Q: What does r²SCAN+U give for rhombohedral C2MnNa2O6 (space group R-3)?
A: The Curie–Weiss temperature is -33 K.

Q: What does r²SCAN+U+rVV10 give for monoclinic Cl8CoGa2 (space group C2/c)?
A: The Curie–Weiss temperature is -1.6 K.

Q: What does r²SCAN+U give for trigonal Mn3O14P2Pb3Te (space group P321)?
A: The Curie–Weiss temperature is -17 K.

Task: estimate the DFT-r2SCAN result for triclinic GdLa5N6 (space group P1).
Answer: Curie–Weiss temperature -0.20 K

Task: estimate the DFT-r2SCAN result for orthorhombic Ni2Se2Y7 (space group Imm2).
Answer: Curie–Weiss temperature 45 K

Q: What does r²SCAN+U give for monoclinic H3O8VY3 (space group P21/m)?
A: The Curie–Weiss temperature is 1.7 K.

Task: estimate the DFT-r2SCAN result for trigonal MnO6PoSr (space group P312).
Answer: Curie–Weiss temperature -58 K

Task: estimate the DFT-r2SCAN result for hexagonal PdSn2Ti6 (space group P-62m) (remark: With all its spins parallel, the crystal lies 29 meV per spin above this order in r2SCAN, which is far less than in the model. So its spins don't follow the model, and none of these values can be relied on).
Answer: Curie–Weiss temperature -426 K

Task: estimate the r²SCAN+U result for monoclinic F6GeMn (space group P21/c).
Answer: Curie–Weiss temperature -13 K

Q: What does r²SCAN+U give for monoclinic Cu2NiO4 (space group C2/c) (remark: Some of its fitted couplings may be false, so none of these values can be relied on)?
A: The Curie–Weiss temperature is -53 K.

Task: estimate the r²SCAN+U result for tetragonal LaMnO4 (space group I41/amd).
Answer: Curie–Weiss temperature -18 K

Q: What does r²SCAN+U+rVV10 give for monoclinic Co(H2PO4)2·2H2O (space group P21/c)?
A: The Curie–Weiss temperature is -8.0 K.

Task: estimate the DFT-r2SCAN result for triclinic Ca2CuIrO6 (space group P-1).
Answer: Curie–Weiss temperature -115 K and maximum spin-wave velocity 13 km s⁻¹

Q: What does r²SCAN+U give for MgCoTeO6 (space group P-31c)?
A: The Curie–Weiss temperature is -22 K.

Task: estimate the DFT-r2SCAN result for orthorhombic Ba2BiFeSe5 (space group Pnma).
Answer: Curie–Weiss temperature -70 K

Q: What does r²SCAN+U give for rhombohedral GaIn2O6V (space group R3)?
A: The Curie–Weiss temperature is -6.5 K.

Q: What does DFT-r2SCAN give for SrRuO4 (space group I41/a)?
A: The Curie–Weiss temperature is -52 K.

Task: estimate the r²SCAN+U result for MgV4O10 (space group Pm).
Answer: Curie–Weiss temperature -78 K

Q: What does r²SCAN+U give for CaMnSnO4 (space group Imma)?
A: The Curie–Weiss temperature is -19 K.

Q: What does r²SCAN+U+rVV10 give for hexagonal Br9Mo2Rb3 (space group P63/mmc)?
A: The Curie–Weiss temperature is -251 K.

Q: What does r²SCAN+rVV10 give for CuPd3O8 (space group C2/m)?
A: The Curie–Weiss temperature is -78 K.

Task: estimate the r²SCAN+U result for trigonal CrO6PbRe (space group P312).
Answer: Curie–Weiss temperature -6.0 K

Task: estimate the r²SCAN+U result for trigonal F6MoTl2 (space group P-3m1).
Answer: Curie–Weiss temperature -0.82 K

Q: What does r²SCAN+U give for trigonal InMo2O8V (space group P-3m1)?
A: The Curie–Weiss temperature is -9.9 K.